Compound & Space group & Case & Functional & Remark & Result \\
\hline
CuRhTe$_{4}$ & P2$_{1}$/c, No. 14 & - & HSE06 & - & theoretical band gap 0.00 eV \\
MgPt$_{2}$Zn$_{5}$ & Immm, No. 71 & - & r²SCAN & elastically unstable & elastic constant (C44) -14.7 GPa; elastic constant (C55) 45.3 GPa; elastic constant (C66) 19.7 GPa \\
C$_{32}$H$_{30}$N$_{4}$O$_{10}$ & P-1, No. 2 & - & r2SCAN+rVV10 & - & hole mass (at 2° from a) 5.7 m_e \\
BaIr8P4 & I4/m & - & r²SCAN & - & states at Fermi level with spin-orbit coupling 0.34 per eV per atom \\
Cr$_{5}$Rh$_{6}$Al & Immm, No. 71 & - & r²SCAN & - & plasma frequency 2.81 eV; rms Fermi velocity 2.28 ×10⁵ m/s; resistivity times mean free path 15.8 ×10⁻¹⁶ Ω m²; lowest plasma frequency 2.47 eV; highest plasma frequency 3.07 eV; resistivity times mean free path along best axis 13.1 ×10⁻¹⁶ Ω m² \\
BaO(100) on a CaO(100) substrate & - & - & r2SCAN+rVV10 & - & work of separation 0.419 J/m²; shortest distance across 2.43 Å; interface dipole -0.247 eV \\
Er$_{2}$Zn$_{17}$ & R-3m, No. 166 & - & r²SCAN & metallic, and in good metals electrons carry most of the heat & bulk over shear modulus 1.54; longitudinal sound speed 4.69 km/s; transverse sound speed 2.77 km/s; mean sound speed 3.07 km/s; Debye temperature 368 K; minimum lattice thermal conductivity 0.92 W/(m K) \\
Ta$_{2}$Ni$_{2}$Ga & Cmmm, No. 65 & - & r²SCAN & - & permittivity at 633 nm (ε1) 3.4; permittivity at 633 nm (ε2) 23 \\
Hf$_{2}$TaMn$_{3}$ & P6$_{3}$/mmc, No. 194 & - & r²SCAN & - & mean energy of a set of vacancies 2.81 eV \\
Mg$_{14}$NiAlO$_{16}$ & P4/mmm, No. 123 & - & HSE06 & - & sizes of the largest moments within atomic spheres (Ni) 0.91 μB \\
CsRb$_{3}$O$_{4}$ & C2, No. 5 & - & PBEsol & - & transverse speed of sound in a polycrystal 1.649 km/s; elastic Debye temperature 195.3 K \\
KTlO & C2/m, No. 12 & n-type carriers & r2SCAN + SOC & - & highest power factor over relaxation time (300 K) 5.4 ×10¹⁰ W/(m K² s); highest power factor over relaxation time (600 K) 14 ×10¹⁰ W/(m K² s); highest power factor over relaxation time (900 K) 24 ×10¹⁰ W/(m K² s) \\